DFT results

- Mg4 N12 P6 S1 (I$\bar{4}$3m, No. 217), Mg vacancy (VMg): DFT-HSE06 (−1/−2) level relative to the valence band maximum 1.88 eV, (−1/−2) level's depth below the conduction band minimum 4.47 eV